At the r2SCAN+rVV10 level, TaPtSe$_{5}$ (tantalum platinum selenide) (Cmcm) shows a ΔE$_{hull}$ of 24 meV/atom, an atomisation energy per atom of 4.60 eV per atom, a total density of states (TDOS) at E$_{F}$ of 0.20 per eV per atom, an unenhanced Sommerfeld coefficient γ of 3.29 mJ/(mol K²), a theoretical density of 8.04 g/cc and a formation energy with SOC of -0.597 eV per atom. At the r2SCAN level, Ag$_{6}$AlF$_{8}$ (silver aluminum fluoride) (P$\bar{3}$m1) shows a ΔE$_{hull}$ of 119 meV/atom, an atomisation energy per atom of 3.58 eV per atom, a total density of states (TDOS) at E$_{F}$ of 0.09 per eV per atom, an unenhanced Sommerfeld coefficient γ of 3.3 mJ/(mol K²) and a theoretical density of 6.10 g/cc.